crystal, space group, case, functional, remark, result
rhombohedral GeSiAs, #166, temperature: 300, Boltzmann equation in r2SCAN+D4, -, "κ_l,avg (300 K, phonon BTE, r2SCAN) 38.03 W/mK; lattice thermal conductivity along the least conductive direction at room temperature (dispersion-corrected r2SCAN) 3.07 W/mK; κ_L,max/κ_L,min at room temperature (r2SCAN, BTE) 18.09; r2SCAN+vdW average phonon linewidth-to-frequency ratio at room temperature 0.4 %; relative coherence contribution to the lattice thermal conductivity at room temperature (BTE, r2SCAN) 0.26 %"
orthorhombic TaLiRb₂O₄, #29, -, r2SCANh, -, volume 17.6 Å³ per atom
monoclinic Sn₃In₃Ni₄, #10, "m/n superlattice, m = 1, n = 1", PET-OMat-S (machine-learned potential), -, volume 18.5 Å³ per atom
double perovskite MnCoNd₂O₆(101̄) slab, -, "outermost layer O, subsurface O and O, from the bulk band edges", HSE, 4f levels left out, conduction band minimum below the vacuum level 3.61 eV
monoclinic ScTaO₄(010) on tetragonal CuInSe₂(101), -, -, r2SCAN+rVV10 with HSE06 band edges, -, valence band lineup (ScTaO₄ measured from CuInSe₂) -2.74 eV; conduction band lineup (ScTaO₄ measured from CuInSe₂) 2.31 eV
orthorhombic Sn₃RbSb₃, #36, -, perturbation theory (r2SCAN), -, electronic relative permittivity ε_el provided to AMSET 11.5
GaPSe4, P222, -, r2SCAN+rVV10, -, hole mass along the b-axis 0.99 m₀; c-axis hole effective mass 1.5 m₀; hole effective mass along [100] 2.4 m₀
monoclinic PrPmO₄, #8, -, r²SCAN, -, formation energy from the elements -3.07 eV per atom
tetragonal Bi₂IrZr₄, #140, -, r²SCAN, -, reflectivity (450 nm) 41 %; reflectivity (550 nm) 47 %; reflectivity (633 nm) 50 %; reflectivity (650 nm) 49 %
rhombohedral Ag₁₂TeO₇, #148, -, r²SCAN, -, interband part of Im ε(ω) at a photon energy of 3 eV 5.6; interband part of Im ε(ω) at a photon energy of 5 eV 3.9
orthorhombic NiPtFe, #38, -, r²SCAN, doubtful: it includes the strain energy of another functional's geometry, formation energy from the elements -0.23 eV per atom
monoclinic Ir₂Ca₃B, #15, -, r²SCAN, -, minimum Ir–B interatomic distance 1.95 angstrom; minimum Ca–B interatomic distance 2.76 angstrom
triclinic Na₂SiO₂(OH)₂·4H₂O, #2, electron carriers, r2SCAN with spin–orbit coupling, -, thermoelectric power at 600 K and a carrier density of 1e+18 cm⁻³ -499 uV/K; thermoelectric power at 600 K and a carrier density of 1e+19 cm⁻³ -303 uV/K; thermoelectric power at 600 K and a carrier density of 1e+20 cm⁻³ -127 uV/K
tetragonal In₁₅Co₂Eu₃, #127, -, r²SCAN, -, number of 5d electrons per europium atom in filled states 1.8; E_F-referenced center of mass of the occupied Eu 5d partial DOS -2.67 eV; number of 4f electrons per europium atom in filled states 6.9; E_F-referenced center of mass of the occupied Eu 4f partial DOS -0.55 eV; number of 3d electrons per cobalt atom in filled states 8.0; E_F-referenced center of mass of the occupied Co 3d partial DOS -1.47 eV
Al0.5Ga0.5As0.6875Sb0.3125/AlAs0.6875Sb0.3125 on AlAs0.6875Sb0.3125(001), -, -, HSE06 with spin–orbit coupling, -, conduction band lineup (AlAs₀.₆₈₇₅Sb₀.₃₁₂₅ measured from Al₀.₅Ga₀.₅As₀.₆₈₇₅Sb₀.₃₁₂₅) -0.100 eV; valence band lineup (Al₀.₅Ga₀.₅As₀.₆₈₇₅Sb₀.₃₁₂₅ measured from AlAs₀.₆₈₇₅Sb₀.₃₁₂₅) 0.242 eV; calculated energy gap of Al₀.₅Ga₀.₅As₀.₆₈₇₅Sb₀.₃₁₂₅ 1.457 eV; calculated energy gap of AlAs₀.₆₈₇₅Sb₀.₃₁₂₅ 1.599 eV
film of C-type Pr₂O₃(110) on tetragonal AlInP₂(112) [zincblende (110)], -, -, r2SCAN+rVV10, -, ideal work of separation 1.75 J/m^2; shortest interatomic distance across the interface 1.77 angstrom; interface dipole Δ -2.75 eV
InAg₅Sr, -, "film with its surfaces parallel to the (100) planes, about 7 Å thick, with mercury in place of the outermost silver", HSE, -, calculated band-gap energy 0.00 eV
hexagonal Pt₃La₅, #193, -, r²SCAN, -, N_5d(E_F) of La in states/(eV·La atom) 0.95; N_4f(E_F) of La in states/(eV·La atom) 0.12; N_5d(E_F) of Pt in states/(eV·Pt atom) 0.16
triclinic Y₂SrSi₃O₁₀, #2, "Mg replacing Y, crystallographic site 2i, (x, y, z) = (0.34, 0.24, 0.69)", r2SCAN with HSE06 band edges, further charges may be stable, photoluminescence linewidth at room temperature for recombination of a conduction-band electron with the defect in charge state 0 0.79 eV
AlAsO4, P2/c, Zr on Al's site, "the study of a defect (r2SCAN+rVV10, against HSE06's band edges, with one trapped carrier's self-interaction removed)", -, "energy of formation of the defect with the Fermi energy at the gap centre, in the growth limit that favours it 1.48 eV"
orthorhombic RhNbP₂, #62, -, r²SCAN, -, "Drude plasma energy ħΩ_p 3.42 eV; √⟨v_F²⟩ 4.22 ×10⁵ m/s; figure of merit ρ_0λ 19.4 ×10⁻¹⁶ Ω m²; ω_p,min 2.70 eV; Drude plasma energy (maximum over directions) 3.76 eV; ρ × λ (best axis) 15.6 ×10⁻¹⁶ Ω m²"
monoclinic Mn₂Ag₅F₁₂, #12, -, r2SCAN+U, -, hole mass along the b-axis 1.4 m₀; hole effective mass along [100] 2.5 m₀
orthorhombic Pu₂LiCsS₄, #63, -, r2SCAN+rVV10, -, E above hull 0.0 meV per atom; cohesive energy of the solid 4.70 eV per atom; mass density 6.09 g/cc; formation energy E_f calculated with spin–orbit coupling (SOC) -1.918 eV per atom
tetragonal ZnAc₂BaO₅, #140, -, r²SCAN, -, shear modulus of elasticity 53.6 GPa; modulus of elasticity in tension 138 GPa; negative ratio of transverse to axial strain 0.29; mass density 8.25 g/cc; bulk modulus under hydrostatic loading 108 GPa; A^U 0.01
orthorhombic Bi₃B₅O₁₂, #62, "O monovacancy, on the 4c site with fractional coordinates (0.34, 0.25, 0.15)", r2SCAN+rVV10 with HSE06 band edges, -, transition level ε(2+/0) measured from the VBM 2.47 eV; transition level ε(2+/0) measured down from the CBM 2.23 eV; transition level ε(0/1-) measured from the VBM 3.86 eV; transition level ε(0/1-) measured down from the CBM 0.84 eV; transition level ε(1-/2-) measured from the VBM 3.94 eV; transition level ε(1-/2-) measured down from the CBM 0.76 eV
orthorhombic Ba₄AsSe₂(110) slab, #63, thickness t = 8.7 Å, r2SCAN+SOC, -, conduction band minimum below the vacuum level 1.92 eV
Ca5(AsO4)3F, P-1, electrons, HSE06 with spin–orbit coupling, -, thermoelectric power at room temperature and a carrier density of 1e+18 cm⁻³ -399 uV/K; thermoelectric power at room temperature and a carrier density of 1e+19 cm⁻³ -208 uV/K; thermoelectric power at room temperature and a carrier density of 1e+20 cm⁻³ -65 uV/K
orthorhombic CuCoHf, #63, -, r²SCAN, -, first-neighbor distance r(Cu–Cu) 2.46 angstrom; minimum Co–Cu interatomic distance 2.47 angstrom; minimum Hf–Co interatomic distance 2.62 angstrom
orthorhombic Bi₂NiRbCs, #63, -, LDA, doubtful: it includes the strain energy of another functional's geometry, mixing enthalpy with respect to Cmcm Cs₂NiBi₂ and Cmcm Rb₂NiBi₂ -9.861 meV per atom
orthorhombic K₂AlSO₄F₃, #60, T = 300 K, r²SCAN, -, κ_L along a in a single 100 nm grain 0.65 W/mK; phonon thermal conductivity in the b direction inside one 100 nm grain 0.67 W/mK; lattice thermal conductivity along the c axis within a single 100 nm grain 1.9 W/mK
tetragonal AgCuMg, #129, -, r²SCAN, -, density of states at the Fermi energy 0.29 per eV per atom
trigonal Ni₂Sn₃, #164, -, optB88-vdW+SOC, -, D(E) averaged from about 0.2 eV below to about 0.2 eV above E_F 0.533 states/eV per atom